Calculated properties

crystal, theory, result
hcp Lu (101̄0) deposited on rhombohedral IrF₃ (011̄2), r²SCAN+rVV10, shortest interfacial contact distance 2.02 angstrom; interfacial dipole shift -3.86 eV
trigonal SiO₂ (101̄0) deposited on ilmenite-type CaSnO₃ (0001), r²SCAN+rVV10, shortest interfacial contact distance 1.65 angstrom